{"formula": "orthorhombic Tl4O4Cl2IBr", "sg": "#42", "xc": "rVV10", "unit cell volume [Å³]": 1132, "number of formula units Z": 4}
{"formula": "monoclinic Zr8Ir3Rh3Co2", "sg": "#8", "xc": "r2SCAN+rVV10", "cell volume [Å³]": 561.6, "number of atoms in the cell": 32}
{"formula": "triclinic C6H12Cl2HgN4Te3", "sg": "#2", "xc": "r2SCAN+D3(BJ)", "unit cell volume (Z = 2) [Å³]": 779.0}
{"formula": "orthorhombic Ca2LaInS4", "sg": "#65", "xc": "r2SCAN", "cell volume V [Å³]": 418.1, "number of formula units Z": 2}
{"formula": "Ga2Si2O7", "sg": "C2/m", "xc": "PBEsol", "unit cell volume (22 atoms) [Å³]": 229.1}
{"formula": "rhombohedral K4ZnCl6", "sg": "#167", "xc": "r2SCAN+rVV10", "conventional cell volume (hexagonal axes) [Å³]": 1763, "number of formula units Z": 6, "volume per atom [Å³]": 26.71}
{"formula": "ZnIn3Al6", "sg": "P1", "xc": "PBEsol", "conventional cell volume [Å³]": 198.4, "number of atoms in the cell": 10, "volume per atom [Å³]": 19.84}
{"formula": "monoclinic LiAgCO3", "sg": "#6", "xc": "MACE-MPA-0 (machine-learned potential)", "unit cell volume [Å³]": 154.2, "number of atoms in the cell": 12, "volume per atom [Å³]": 12.85}
{"formula": "TiMoNi", "sg": "Fmmm", "xc": "EAM (force field)", "conventional cell volume [Å³]": 354.0, "number of atoms in the cell": 24, "volume per atom [Å³]": 14.75}
{"formula": "orthorhombic AlB3P4", "sg": "#44", "xc": "GFN1-xTB (tight binding)", "remark": "doubtful: it relaxed to a cell whose proportions differ from the given one's by over 8%", "volume of the conventional unit cell (Z = 2) [Å³]": 306.8, "volume per atom [Å³]": 19.18}
{"formula": "CdHgBeTe3", "sg": "P3m1", "xc": "PBE+D3(BJ)", "cell volume V [Å³]": 181.8, "number of formula units Z": 1}
{"formula": "tetragonal Mg3O2", "sg": "#139", "xc": "r2SCAN", "cell volume (Z = 2) [Å³]": 116.8, "volume per atom [Å³]": 11.68}
{"formula": "orthorhombic NaCuTiS3", "sg": "#63", "xc": "r2SCAN+rVV10", "unit cell volume (24 atoms) [Å³]": 424.3}
{"formula": "tetragonal Be4B", "sg": "#129", "xc": "vdW-DF3-opt2", "conventional cell volume (Z = 2) [Å³]": 77.70, "volume per atom [Å³]": 7.770}
{"formula": "CoO2", "sg": "P42/mnm", "xc": "r2SCAN", "unit cell volume (6 atoms) [Å³]": 51.12}
{"formula": "cubic VIr3", "sg": "#221", "xc": "HSE06", "conventional cell volume [Å³]": 54.45, "number of formula units Z": 1, "volume per atom [Å³]": 13.61}